DFT results

CdN2Si in I-42d; r²SCAN (remark: signs depend on the cell's orientation); piezoelectric strain coefficient (d14): 4.3 pC/N; piezoelectric strain coefficient (d36): 4.6 pC/N
19H-silicon carbide in P3m1; r²SCAN (remark: signs depend on the cell's orientation); piezoelectric strain coefficient (d15): 0.1 pC/N; piezoelectric strain coefficient (d22): 0.0 pC/N; piezoelectric strain coefficient (d31): 0.0 pC/N; piezoelectric strain coefficient (d33): 0.2 pC/N
beta-NaFeO2-type magnesium tin nitride; r²SCAN (remark: signs depend on the cell's orientation); piezoelectric strain coefficient (d15): -6.4 pC/N; piezoelectric strain coefficient (d24): -5.3 pC/N; piezoelectric strain coefficient (d31): -3.4 pC/N; piezoelectric strain coefficient (d32): -4.3 pC/N; piezoelectric strain coefficient (d33): 8.8 pC/N
ordered ZnTe0.75Se0.25 in P-43m; r2SCAN+rVV10 and r2SCAN (remark: signs depend on the cell's orientation); piezoelectric strain coefficient (d14): 1.3 pC/N